Simulation summary

GeSi (No. 187), ε_biax = +3.6% in the (0001) plane by r2SCAN meta-GGA => mean atomic volume 22.7 Å3/atom
AlLiZn6 (No. 225) by PBEsol with the coupling to phonons => Sommerfeld coefficient 8.04 mJ/(mol K²)
WSe2–10% WS2 solid solution with 10^20.7 cm⁻³ Nb doping, grown at 1100 °C (anion share 0.8) by HSE06 defect energies with mass action => log10 of the hole concentration in cm⁻³ 20.70, decimal logarithm of the solubility in atoms per cubic centimetre 20.86, supersaturation Δμ -0.107 eV
TaReSb (F-43m) by DFT (PBE) => E_form 0.20 eV/atom